Formula  Space group  System  Method  Result
Sr₂MgMn₂P₂O₂  I4/mmm  -  r2SCAN  volume 16.8 Å³/atom
NaTl₂Sc₃F₁₂  R-3m  -  r²SCAN shifted to the HSE06 gap  refractive index at 589 nm (across c) 1.56; refractive index at 589 nm (along c) 1.60
Hf(SeO₃)₂  P2₁/c  electron transport  HSE06 + SOC  Seebeck coefficient at 600 K (doping 1e+18 per cm³) -656 μV/K; Seebeck coefficient at 600 K (doping 1e+19 per cm³) -459 μV/K; Seebeck coefficient at 600 K (doping 1e+20 per cm³) -269 μV/K; Seebeck coefficient at 600 K (doping 1e+21 per cm³) -117 μV/K
GeSi₅  P3m1  -  GFN1-xTB (tight binding)  volume 22.3 Å³/atom
TiMoAuAl  Pmmm  -  r2SCAN  permittivity at 633 nm (ε1) -0.13; permittivity at 633 nm (ε2) 18
AcOs₂Si₂  I4/mmm  -  r2SCAN  states at the Fermi level 0.33 per eV per atom
DyAsSe  Pnma  calculated at 600 K  r2SCAN  median speed (heat carriers along the best direction) 1.6 km/s; median lifetime (heat carriers along the best direction) 4.3 ps
C₁₄H₁₂CdN₈S₂  P-1  positive charge carriers (holes)  HSE06 + SOC  highest power factor over relaxation time (300 K) 7.8 ×10¹⁰ W/(m K² s); highest power factor over relaxation time (600 K) 8.9 ×10¹⁰ W/(m K² s); highest power factor over relaxation time (900 K) 9.0 ×10¹⁰ W/(m K² s)
HfZr₂Se₆  P-31c  -  PET-MAD-S 1.6+D3(BJ) (machine-learned potential)  volume 25.2 Å³/atom
InScO₃  R3c  -  PET-MAD-S 1.6 (machine-learned potential)  lowest optical phonon at the zone centre (negative if imaginary) 149.8 cm⁻¹; mean lattice thermal conductivity at 300 K 13.98 W/(m K); lattice thermal conductivity across the c axis at 300 K 13.55 W/(m K); lattice thermal conductivity along the c axis at 300 K 14.85 W/(m K); mean lattice thermal conductivity at 300 K with a single isotope of each element 13.99 W/(m K)
RbBa₅Nb₂Te₁₀  I422  -  r2SCAN  bulk modulus 24 GPa
Rb2Li2P2Se6  C2/m  -  r²SCAN+rVV10 shifted to the HSE06 gap  calculated onset above band gap 0.59 eV; onset of direct absorption at 10 per μm 3.63 eV; direct absorption at 589 nm 0.00 per μm; efficiency of an ideal solar cell 0.5 μm thick by direct absorption 7.7 %